Computed values

[r2SCAN] Pd4Bi (R-3m): atomic volume = 16.7 Å³ per atom
[r²SCAN+rVV10] KSeCN (P2_1/c): effective mass of electrons = 0.93 m_0
[HSE06] WOCl3 (P42/mnm): computed energy gap = 0.90 eV
[r²SCAN+U] NiCrF6 (R-3): electron effective mass for density of states calculations = 11 m_0, N_C (300 K) = 8.9e+20 per cm³, energy of the next same-spin conduction band above the lowest conduction band = 2.48 eV, energy offset to the CBM of the other spin channel = 1.62 eV, hole effective mass m_h* = 15 m_0, DOS effective mass m*_DOS (holes) = 21 m_0
[r²SCAN with spin–orbit coupling] KSr2AcS4 (P2/m): spin splitting of the valence band = 0.00 meV, valence-band spin-splitting coefficient α = 0.00 eV Å, spin splitting Δ_CB = 0.00 meV, CB spin-splitting coefficient α = 0.00 eV Å
[r2SCAN] La3Ni3Bi4 (I-43d): PDOS(E_F) of lanthanum 5d orbitals per eV per atom of La = 0.66, PDOS(E_F) of lanthanum 4f orbitals per eV per atom of La = 0.12, PDOS(E_F) of nickel 3d orbitals per eV per atom of Ni = 1.14, PDOS(E_F) of bismuth 6s orbitals per eV per atom of Bi = 0.021, PDOS(E_F) of bismuth 6p orbitals per eV per atom of Bi = 0.76
[r²SCAN+rVV10] glassy Si0.78Al0.22O1.351N0.359 (remark: a learned potential made the glass): specific heat capacity in the harmonic approximation at 500 K = 0.976 J/(g K), specific heat capacity in the harmonic approximation at 600 K = 1.04 J/(g K)
[r2SCAN] Co3NiSb12 (R-3): d ln M/d ln V = 8.61, bulk modulus −V(∂P/∂V) = 87.4 GPa
[r²SCAN+rVV10] Tl2OsBr2Cl4 (C2/m): E_form = -0.87 eV/atom
[r2SCAN] Nb2Ru3Pd3 (Pmmm): avg. Bader charge (Nb) = 1.41 e, avg. Bader charge (Ru) = -0.38 e, avg. Bader charge (Pd) = -0.56 e
[GFN1-xTB (tight binding)] MoSe2 (R-3m) (remark: doubtful: it relaxed to a cell whose proportions differ from the given one's by over 8%): density of electronic states g(E) within roughly 0.2 eV on either side of the Fermi level = 0.632 states/eV per atom, mean magnitude of the group velocity on the Fermi surface = 2.883 10⁵ m/s
[r2SCAN] MgZr2 (Cmcm): interband part of Im ε(ω) at a photon energy of 3 eV = 16, interband part of Im ε(ω) at a photon energy of 5 eV = 5.4
[LDA] Ba2RhNbO6 (Fm-3m): atomic volume = 12.7 Å³ per atom
[HSE06] Sr2MnTeO6 (P21/c): largest sphere-integrated Mn moment magnitude = 4.21 Bohr magnetons
[r2SCAN] Cu0.254Pt0.746 (Fm-3m), random solid solution: mixing energy = -92.1 meV atom⁻¹, interaction parameter of mixing Ω_mix = -0.486 eV per shared site, density = 18.56 g/cm³, deviation from Vegard's law, (V − V_Vegard)/V_Vegard = 1.5 %
[r²SCAN+rVV10] CsHgAmSe3 (Cmcm): computed E_gap with SO coupling = 0.00 eV